Simulation summary

## SrMg4Ge2 (P4_2/mnm)
r2SCAN meta-GGA results
ρλ along the worst axis: 32.8 ×10⁻¹⁶ Ω m²

## Mg4PdBi (C2/c)
r2SCAN meta-GGA results
ρλ along the worst axis: 32.4 ×10⁻¹⁶ Ω m²

## Mn3VSe8 (R-3m)
r²SCAN+rVV10 results
ρλ along the worst axis: 104 ×10⁻¹⁶ Ω m²
transport spin polarization Pt: 47 %

## VMoRh6 (P4/mmm)
r2SCAN meta-GGA results
ρλ along the worst axis: 9.73 ×10⁻¹⁶ Ω m²

## TiV2Fe3 (P4/mmm)
r2SCAN meta-GGA results
ρλ along the worst axis: 9.65 ×10⁻¹⁶ Ω m²
transport spin polarization Pt: 49 %

## CuAu6Al2 (Fmmm)
r2SCAN meta-GGA results
ρλ along the worst axis: 10.2 ×10⁻¹⁶ Ω m²

## Ca2Ni3Al9 (Cmcm)
r2SCAN meta-GGA results
ρλ along the worst axis: 64.3 ×10⁻¹⁶ Ω m²

## LaYPt4Sn2 (P-6m2)
r2SCAN meta-GGA results
ρλ along the worst axis: 26.0 ×10⁻¹⁶ Ω m²

## Mg4CuZn2 (R-3m)
r2SCAN meta-GGA results
ρλ along the worst axis: 12.8 ×10⁻¹⁶ Ω m²

## Ag14InAl (Amm2)
r2SCAN meta-GGA results
ρλ along the worst axis: 12.8 ×10⁻¹⁶ Ω m²

## Sr2Ni9Ga (Cmmm)
r2SCAN meta-GGA results
ρλ along the worst axis: 17.1 ×10⁻¹⁶ Ω m²
transport spin polarization Pt: 25 %

## Sc3InSn2 (C2/c)
r2SCAN meta-GGA results
ρλ along the worst axis: 34.8 ×10⁻¹⁶ Ω m²